Calculations on Pm-3m ScF3(110) on Fd-3m Si(100), fit 4 with r²SCAN+rVV10 yield an ideal work of separation of 0.911 J/m2, a shortest film–substrate distance of 1.72 Å and an interfacial dipole shift of 0.370 eV.

With r²SCAN+rVV10, we obtain for a tetragonal iron palladium (100)/tetragonal InGaSb2 (100) [zincblende (110)] junction (remark: this method failed a lab check: work of separation) an ideal work of separation of 2.54 J/m2.

With r²SCAN+rVV10, we obtain for a tetragonal zinc fluoride (110)/orthorhombic rubidium pentasulfide (001) junction an ideal work of separation of 0.658 J/m2, a shortest film–substrate distance of 2.43 Å and an interfacial dipole shift of 2.17 eV.

With r²SCAN+rVV10, we obtain for a rhombohedral LaCuO3 (01-12)/orthorhombic titanium monosilicide (110) junction an ideal work of separation of 6.67 J/m2, a shortest film–substrate distance of 1.63 Å and a CPD of 1.99 eV.